{"formula": "melt-quenched amorphous Zr-Al-Ti-O (cation ratio Zr:Al:Ti = 77:12:11)", "xc": "r²SCAN+rVV10", "remark": "a learned potential made the glass", "vibrational entropy at 300 K [k_B per atom]": 2.16, "zero-point energy [meV/atom]": 71.3}
{"formula": "melt-quenched amorphous Hf21.6La10.4Si6.6O40.6N20.9", "xc": "r²SCAN+rVV10", "remark": "a learned potential made the glass", "vibrational entropy at 300 K [k_B per atom]": 2.51, "zero-point energy [meV/atom]": 69.5}
{"formula": "melt-quenched amorphous Hf30.3Si5.4O50.2N14.1", "xc": "r²SCAN+rVV10", "remark": "a learned potential made the glass", "vibrational entropy at 300 K [k_B per atom]": 2.33, "zero-point energy [meV/atom]": 73.2}
{"formula": "melt-quenched amorphous Se-As-In (34 at.% As and 6 at.% In, balance Se)", "xc": "r²SCAN+rVV10", "remark": "a learned potential made the glass", "vibrational entropy at 300 K [k_B per atom]": 5.09, "zero-point energy [meV/atom]": 25.5}
{"formula": "melt-quenched amorphous S-Te-Sb (26 at.% Te and 24 at.% Sb, balance S)", "xc": "r²SCAN+rVV10", "remark": "a learned potential made the glass", "vibrational entropy at 300 K [k_B per atom]": 4.85, "zero-point energy [meV/atom]": 28.7}
{"formula": "melt-quenched amorphous Si17.5Y13.6B7.8O48.8N12.2", "xc": "r²SCAN+rVV10", "remark": "a learned potential made the glass", "vibrational entropy at 300 K [k_B per atom]": 1.90, "zero-point energy [meV/atom]": 95.3}
{"formula": "melt-quenched amorphous hafnium titanium scandium oxide (Hf0.74Ti0.15Sc0.11O1.945)", "xc": "r²SCAN+rVV10", "remark": "a learned potential made the glass", "vibrational entropy at 300 K [k_B per atom]": 2.32, "zero-point energy [meV/atom]": 69.3}